First-principles data

[DFT-PBEsol] ZnPb₃S₄ [C2/m, no. 12]: unit cell volume = 373.0 Å³, number of atoms in the cell = 16
[MACE-MPA-0 (machine-learned potential)] MgSc₂O₄ [Cmcm, no. 63]: unit cell volume = 313.3 Å³, number of formula units Z = 4
[PET-OMAD-S+D3(BJ) (machine-learned potential)] PbSnSb2 [R3m]: unit cell volume (hexagonal axes, 12 atoms) = 453.1 Å³
[PET-OMat-S (machine-learned potential)] ordered LiCd₀.₅Zn₀.₅P [R3m, no. 160]: unit cell volume (hexagonal axes, 18 atoms) = 315.8 Å³
[DFT-PBEsol] WMo2 [Cmcm]: unit cell volume = 185.4 Å³, number of formula units Z = 4, volume per atom = 15.45 Å³
[PET-OMat-S (machine-learned potential)] CoMn [R-3m, no. 166]: unit cell volume (hexagonal axes) = 62.34 Å³, number of formula units Z = 3
[DFT-PBEsol] silver aluminum telluride [I-42d, no. 122]: unit cell volume = 480.1 Å³, number of atoms in the cell = 16
[r2SCAN+rVV10] Na₂LaNdSe₄ [P2/m, no. 10]: unit cell volume (Z = 1) = 219.6 Å³, volume per atom = 27.45 Å³